Q: What does HSE06 + SOC give for free holes in chalcopyrite CuAlS$_2$?
A: The highest power factor normalised by the relaxation time at 300 K with a Seebeck coefficient of magnitude no less than 100 microvolts per K is 14 ×10¹⁰ W/(m K² s).

Task: estimate the GGA-PBEsol result for CuGePO (R3m).
Answer: elastic tensor component C$_{44}$ 29.82 GPa, Poisson's ratio (Hill) 0.298, longitudinal acoustic velocity (polycrystalline average) 5.443 km s⁻¹, transverse acoustic velocity v$_T$ in polycrystalline form 2.921 km s⁻¹ and elastic Debye temperature θ$_D$ 389.7 K

Q: What does HSE give for ThNp$_3$S$_4$ (Cmmm, No. 65)?
A: The calculated VBM–CBM gap is 0.0 eV.

Q: What does r²SCAN give for Ru$_4$Ga$_3$Sn (P4/mmm, No. 123)?
A: The average Ru Bader charge is -0.60 e, the average Ga Bader charge is 0.56 e and the average Sn Bader charge is 0.74 e.

Q: What does r²SCAN+rVV10 give for LiMgGa$_2$AlTe$_4$ (P2$_1$/c, No. 14)?
A: The bulk elastic modulus is 37 GPa.

Q: What does r²SCAN give for Ca$_3$La$_2$Pd$_2$ (C2/m, No. 12)?
A: The ΔH$_f$ is -0.5 eV per atom.

Task: estimate the r²SCAN+rVV10 result for C₉H₁₆BNS (Cc).
Answer: N quadrupolar coupling magnitude 2.26 MHz, highest pure quadrupole resonance frequency of nitrogen 1.71 MHz, V$_{zz}$(S) 19.8 ×10²¹ V/m², η$_Q$(S) 0.62, S quadrupolar coupling magnitude 33.2 MHz and highest pure quadrupole resonance frequency of sulfur 17.7 MHz

Task: estimate the r²SCAN + SOC result for free carriers (electrons) in Sr$_3$Ti$_2$O$_5$F$_4$ (I4/mmm, No. 139).
Answer: Seebeck coefficient at 600 K and a carrier concentration of 1e+18 cm⁻³ -648 uV/K, Seebeck coefficient at 600 K and a carrier concentration of 1e+19 cm⁻³ -451 uV/K, Seebeck coefficient at 600 K and a carrier concentration of 1e+20 cm⁻³ -270 uV/K and Seebeck coefficient at 600 K and a carrier concentration of 1e+21 cm⁻³ -156 uV/K

Task: estimate the r²SCAN+rVV10 with HSE06 band edges result for 1L-PtSe$_2$ in contact with Nb$_2$CS$_2$ (remark: this method failed a lab check: a barrier's change between two contacts, against spectra).
Answer: electron injection barrier 1.34 eV and hole injection barrier 0.406 eV

Q: What does r²SCAN give for Mn$_3$Si (I4/mmm, No. 139)?
A: The free-carrier plasma frequency is 3.78 eV, the root-mean-square Fermi velocity is 4.10 ×10⁵ m/s, the product of resistivity and mean free path is 14.7 ×10⁻¹⁶ Ω m², the ħω_p,min is 3.12 eV, the largest principal value of ω$_p$ is 4.07 eV and the ρλ product along the best axis is 12.2 ×10⁻¹⁶ Ω m².

Q: What does r²SCAN give for NbVCo$_3$ (P$\bar{1}$, No. 2)?
A: The largest spin magnetic moment in an atom-centered sphere is 1.51 μB.

Task: estimate the r²SCAN shifted to the HSE06 gap result for YP$_3$O$_9$ (C222$_1$, No. 20).
Answer: direct absorption onset at α = 1 μm⁻¹ 8.05 eV, calculated absorption onset relative to the band gap 0.44 eV, direct absorption onset at α = 10 μm⁻¹ 8.56 eV, linear absorption coefficient (direct transitions, 589 nm) 0.00 per μm and ideal PCE at 0.5 μm absorber thickness (direct transitions only) 0.0 %

Q: What does GGA-PBEsol give for NaPrTiO$_4$(100) (P4/nmm, No. 129) (9.3 Å film)?
A: The magnetic moment per atom is 0.3 μ_B/atom.

Task: estimate the r²SCAN+rVV10 result for Ba3Al2Bi4 (C2/c).
Answer: Al–Bi nearest-neighbor distance 2.76 Å and Ba–Bi nearest-neighbor distance 3.47 Å

Q: What does HSE give for Ag$_2$CdGeTe$_3$S (Cm, No. 8) (Cm order with 50% unlike pairs)?
A: The volume per atom is 30 A^3/atom.

Q: What does r²SCAN give for L12 FePd$_3$ (Pm$\bar{3}$m, No. 221) (at 300 K) (remark: metallic, and in good metals electrons carry most of the heat; the lattice part leaves out scattering by electrons, so may be too high)?
A: The κ$_{lat}$ is 4.8 W/(m K), the lattice contribution to thermal conductivity in the isotopically pure limit is 4.8 W/(m K), the κ$_{lat}$ (grain size 100 nm) is 3.9 W/(m K), the phonon thermal diffusivity D$_{ph}$ is 1.7 mm²/s, the constant-volume heat capacity is 2.75 MJ/(m³ K) and the heat-capacity-weighted relative anharmonic linewidth (% of phonon frequency) is 2.8.